First-principles data

With PET-MAD-S 1.6 (machine-learned potential), we obtain for RbNaTeCl6 in P312 a unit cell volume (Z = 1) of 302.2 Å³.
Calculations on NbBr₅ in P1̄ with PBEsol yield a unit cell volume of 379.9 Å³ and a number of atoms in the cell of 12.
Calculations on VWS3Se in P3m1 with r2SCAN+D3(BJ)-ATM yield a unit cell volume of 222.4 Å³, a number of atoms in the cell of 12 and a volume per atom of 18.54 Å³.
Calculations on TiSi₃O₈ in P2/m with PBEsol yield a unit cell volume (12 atoms) of 102.6 Å³.
With r2SCAN+U, we obtain for Rb₃CoFe₃O₈ in P1 a unit cell volume (Z = 1) of 265.1 Å³ and a volume per atom of 17.67 Å³.
With LDA, we obtain for FeGa₂ in Fddd a unit cell volume (24 atoms) of 299.8 Å³ and a volume per atom of 12.49 Å³.
Calculations on TaWCo₃Ni₃ in Amm2 with r2SCAN yield a unit cell volume of 185.0 Å³, a number of atoms in the cell of 16 and a volume per atom of 11.56 Å³.
Calculations on WTi₅C₃N₃ in P4mm with r2SCAN+SOC yield a unit cell volume (Z = 1) of 118.2 Å³ and a volume per atom of 9.853 Å³.
Calculations on rock-salt CaSe with PBE+D3 yield a unit cell volume of 208.7 Å³, a number of atoms in the cell of 8 and a volume per atom of 26.09 Å³.
With PET-OMat-S (machine-learned potential), we obtain for NbVO₄ in Cmmm a unit cell volume of 139.5 Å³ and a number of atoms in the cell of 12.
Calculations on Mg2NF in I41/amd with r2SCAN yield a unit cell volume of 175.0 Å³ and a number of atoms in the cell of 16.
With rSCAN, we obtain for Nb₂AuAl in I4/mmm a unit cell volume (8 atoms) of 134.1 Å³.
Calculations on Ga3PAs2 in P3m1 with r2SCAN+D3(BJ) yield a unit cell volume of 130.8 Å³ and a number of atoms in the cell of 6.
With r2SCAN, we obtain for BaFe₂TeO₆ in Cmc2₁ a unit cell volume of 543.6 Å³ and a number of formula units Z of 4.
With r2SCAN, we obtain for TaZn₁₂ in I4/mmm a unit cell volume (Z = 2) of 367.6 Å³ and a volume per atom of 14.14 Å³.
With PBEsol, we obtain for cubic CaTiO₃ a unit cell volume of 56.81 Å³ and a number of formula units Z of 1.
With r2SCAN, we obtain for GaGe4V20S40 in I-4 a unit cell volume (130 atoms) of 2335 Å³.
Calculations on Cd₂ScZn in F4̄3m with vdW-DF3-opt2 yield a unit cell volume (16 atoms) of 304.6 Å³.
Calculations on InAl₃SbAs₃ in Pmm2 with PBEsol+D3(BJ) yield a unit cell volume of 199.1 Å³ and a number of atoms in the cell of 8.
With vdW-DF3-opt2, we obtain for V₅Cr₃ in R32 a unit cell volume (hexagonal axes) of 302.5 Å³ and a number of formula units Z of 3.
Calculations on TiRuIrGa in F4̄3m with LDA yield a unit cell volume (Z = 4) of 216.5 Å³.
With vdW-DF-cx, we obtain for Cu₂BiScSe₄ in Amm2 a unit cell volume of 389.7 Å³ and a number of atoms in the cell of 16.
With RPBE, we obtain for L21 Cu₂MnIn a unit cell volume (16 atoms) of 248.6 Å³ and a volume per atom of 15.54 Å³.
Calculations on Hf13C8P3S3 in P3m1 with r2SCAN yield a unit cell volume (Z = 1) of 407.4 Å³.